Calculated properties

Y2CoRu3P4 [C222]; PET-OMat-S (machine-learned potential); unit cell volume (Z = 2) 304.7 Å³